Simulation summary

compound; symmetry; theory; remark; result
La2Cu(SeO3)4; P21/c; r²SCAN; -; magnetic moment 0.00 μB/formula unit
Na5Tl2Bi; R3m; r²SCAN; -; net magnetic moment 0.00 μB/formula unit
BaMn2As2; I4/mmm; GGA-PBE; not the ground state; net moment 4.05 μB per formula unit
Ce2Tc2Ge2C; C2/m; r²SCAN; -; net moment 0.00 μB/formula unit
orthorhombic rubidium copper vanadium sulfide Rb2CuVS4; No. 70; r2SCAN+rVV10; -; magnetic moment 0.00 μB/formula unit
rhombohedral vanadium oxide VO; No. 166; r2SCAN+U; -; total spin moment 0.00 μB per formula unit
cubic Li3Bi; -; HSE; -; net moment 0.00 μB/formula unit
rhombohedral aluminum cobalt fluoride AlCoF6; No. 148; GGA-PBEsol; another spin order may be lower; net moment 4.0 μB/formula unit